compound	space group	system	method	remark	result
monoclinic HfO2	P21/c, no. 14	lanthanum substituting for hafnium complexed with carbon substituting for oxygen	HSE	the host may rearrange around C_O–La_Hf(+5); C_O–La_Hf(+5) may not be converged	net spin moment (charge +5) 0 μB
Ge0.52Zr0.25La0.23O1.885 glass	-	-	r2SCAN+rVV10	a learned potential made the glass	density 4.969 g/cm³; Young's modulus 77.953 GPa; mean coordination of the cations 5.490; mean bond length 2.102 Å; formation energy -2.674 eV/atom
Ga4AlN4As	I-4m2, no. 119	-	HSE	-	volume 13.0 Å³ per atom
Li3AgS2	Ibam, no. 72	-	Boltzmann equation in r2SCAN+rVV10	-	share of the lattice thermal conductivity that is tunnelling between modes at 300 K by the Boltzmann equation in r2SCAN 9.83 %; ratio of the best direction's lattice thermal conductivity to the worst's at 300 K by the Boltzmann equation in r2SCAN 1.62; lattice thermal conductivity in its worst direction at 300 K by the Boltzmann equation in r2SCAN 2.17 W/(m K); mean width of the phonons, as a share of their frequency, at 300 K by the Boltzmann equation in r2SCAN 3.46 %; mean lattice thermal conductivity in r2SCAN with dispersion forces at 300 K 2.76 W/(m K)
Ir3Au2	R-3m, no. 166	-	BLYP	doubtful: it includes the strain energy of another functional's geometry	formation energy 0.37 eV per atom
Sc6GeAs3P2	C2/m, no. 12	-	r²SCAN	-	field gradient Vzz (Ge) 6.17 ×10²¹ V/m²; field gradient's asymmetry (Ge) 0.41; quadrupole coupling size (Ge) 29.3 MHz; highest NQR line (Ge) 4.81 MHz; field gradient Vzz (P) 0.16 ×10²¹ V/m²; field gradient's asymmetry (P) 0.10
Mg2Cd3HgTe6	P3m1, no. 156	-	DFT-LDA	-	hole mass (harmonic mean over directions) 0.156 m_e
PbGe3Te4	R3m, no. 160	-	HSE	-	calculated least direct gap 1.02 eV
CsInGa2Cl8	P-3, no. 147	-	r2SCAN+rVV10	-	quadrupole coupling size (In) 50.8 MHz; highest NQR line (In) 8.47 MHz; field gradient Vzz (Ga) -0.22 ×10²¹ V/m²; field gradient's asymmetry (Ga) 0.00; quadrupole coupling size (Ga) 0.902 MHz; highest NQR line (Ga) 0.451 MHz
SrCaFe3RuSi4	P4/nmm, no. 129	-	r²SCAN	the magnetic order is undecided	net magnetic moment 0.00 μB per atom
Bi2O3	Fdd2, no. 43	-	r²SCAN	-	net magnetic moment 0.00 μB per atom
Zn0.66Hf0.17Sn0.17O1.34 glass	-	-	r2SCAN+rVV10	a learned potential made the glass	harmonic heat capacity (500 K) 0.461 J/(g K); harmonic heat capacity (600 K) 0.474 J/(g K)